DFT results

WC predicts that ZnInPSe (R3m) has a volume of the unit cell (hexagonal axes, 12 atoms) of 293.8 Å³ and a volume per atom of 24.49 Å³. r²SCAN+rVV10 gives Sr3Zr2O7 (I4/mmm) a unit cell volume of 355.9 Å³ and a number of formula units Z of 2. DFT-r2SCAN gives Na2TiO3 (C2/m) a volume of the unit cell (Z = 4) of 265.0 Å³. PBE+D3(BJ) gives body-centered cubic arsenic a unit cell volume (2 atoms) of 36.34 Å³. MACE-MPA-0 (machine-learned potential) gives MgCd3O4 (Amm2) a volume of the conventional unit cell (16 atoms) of 263.7 Å³. r²SCAN+rVV10 predicts that cotunnite-type tin dichloride has a volume of the conventional unit cell (Z = 4) of 321.1 Å³ and a volume per atom of 26.76 Å³. DFT-PBE predicts that CuCrWS4 (P2/m) has a cell volume V of 135.2 Å³ and a number of formula units Z of 1. PBE+D3(BJ) gives MoReS3Se (Pmm2) a cell volume (Z = 2) of 211.2 Å³. PBE+SOC predicts that B1 hafnium(III) nitride has a volume of the conventional unit cell of 93.94 Å³ and a number of formula units Z of 4. DFT-r2SCAN predicts that In3AlP2As2 (Cm) has a volume of the conventional unit cell of 409.1 Å³, a number of formula units Z of 2 and a volume per atom of 25.57 Å³. r²SCAN+U predicts that Ni2P2O7 (dinickel diphosphate) (C2/m) has a unit cell volume of 231.4 Å³ and a number of formula units Z of 2. DFT-PBEsol gives Y6LuScO2 (Fm-3m) a unit-cell volume (40 atoms) of 896.3 Å³ and a volume per atom of 22.41 Å³. DFT-PBEsol gives ScZr4TiSi4 (P4/m) a unit cell volume of 177.6 Å³, a number of formula units Z of 1 and a volume per atom of 17.76 Å³. DFT-PBEsol gives Ir2Co2PtAl5 (C2/m) a cell volume of 257.1 Å³ and a number of atoms in the cell of 20. HSE06+D3 predicts that RbNaTe (P63/mmc) has a unit cell volume (Z = 2) of 194.5 Å³ and a volume per atom of 32.42 Å³. DFT-PBEsol gives YGa2AlN4 (Pm) a conventional cell volume of 100.5 Å³, a number of atoms in the cell of 8 and a volume per atom of 12.56 Å³.